Compound	Space group	Case	Theory	Remark	Result
WSe2	-	C migration by the interstitial mechanism, bulk 2H, charge 0	HSE06 hybrid DFT	this method missed its lab check	migration energy within the (0 0 1) plane 1.83 eV
Si₂N₂O	-	Mg interstitial migration, orthorhombic, +2 charge state	CCSD(T) embedded in RPA+	this method missed its lab check	diffusion barrier along [0 0 1] 0.69 eV
HfO₂ (hafnium oxide)	-	Co interstitial migration, monoclinic, neutral, unpaired electrons: 1	RPA+ on r2SCAN's orbitals	this method missed its lab check	migration energy within the (1 0 0) plane 2.21 eV
CaF₂ (calcium fluoride)	-	vacancy-mediated In diffusion on the Ca sublattice, fluorite-type, -1 charge state	RPA+ on r2SCAN's orbitals	this method missed its lab check	migration energy E_m for 3D transport 2.48 eV
BN	F4̄3m	Ti interstitial migration, zinc-blende, +2 charge state	r2SCAN meta-GGA	-	migration barrier for 3D percolation 1.13 eV
La₂O₃ (lanthanum oxide)	-	vacancy-mediated La self-diffusion, hexagonal, -3 charge state	HSE06 hybrid DFT	not checked against measurements	2NN hop barrier (d = 3.85 Å) 1.69 eV
brownmillerite Ba₂In₂O₅	-	vacancy-mediated Ba self-diffusion, ion charge: 2, path: the easiest	HSE06 on a learned potential's paths	-	migration energy barrier 1.58 eV
delafossite CuScO₂	R3̄m	vacancy-mediated Cu self-diffusion, ion charge: 1, path: the easiest	r2SCAN on a learned potential's paths	-	migration energy barrier 1.16 eV
ZnO (zinc oxide)	-	Fe interstitial migration, wurtzite, +2 charge state, unpaired electrons: 4	CCSD(T) embedded in RPA+	The program warned of embedding_open_shell_cut; this method missed its lab check	migration energy within the (0 0 1) plane 0.55 eV
HfSiO4	I41/amd	La migration by the interstitial mechanism, zircon-type, charge +3	r2SCAN meta-GGA	-	migration energy barrier along the [0 0 1] direction 1.91 eV; upper-bound estimate of the three-dimensional migration energy barrier 2.38 eV
SrTiO₃ (strontium titanium oxide)	I4/mcm	Co interstitial migration, tetragonal, +3 charge state, unpaired electrons: 2	HSE06 hybrid DFT	If the spin changes on the way, to 4 unpaired electrons, the barrier in HSE06 could be as low as 1.76 eV	migration barrier for 3D percolation 1.89 eV
C	-	Ge migration by the interstitial mechanism, diamond-cubic, charge +2	RPA+ on HSE06's orbitals	-	migration energy E_m for 3D transport 4.98 eV
Ga₂O₃ (gallium oxide)	-	F interstitial migration, β-phase, -1 charge state	HSE06 hybrid DFT	this method missed its lab check	diffusion barrier along [0 1 0] 0.54 eV
MoS₂ (molybdenum sulfide)	-	Ti interstitial migration, bulk 2H, +2 charge state, unpaired electrons: 2	RPA+ on r2SCAN's orbitals	r2SCAN's barrier changed by -0.16 eV from the smaller supercell to the larger, so it may not be converged in the cell's size; this method missed its lab check	migration energy within the (0 0 1) plane 1.19 eV
wurtzite InN	P63mc	In migration by the interstitial mechanism, charge: 3, path: the easiest	r2SCAN on a learned potential's paths	-	migration energy barrier 0.85 eV
SnO (tin oxide)	P4/nmm	vacancy-mediated S diffusion on the O sublattice, tetragonal, neutral	HSE06 hybrid DFT	The lowest form's or the saddle's largest moves, in the smaller cell and then in HSE06, add up to over 0.8 Å, so HSE06's value is less sure	migration barrier within the (0 0 1) plane 1.32 eV; highest solute-jump saddle-point energy E_sp 0.90 eV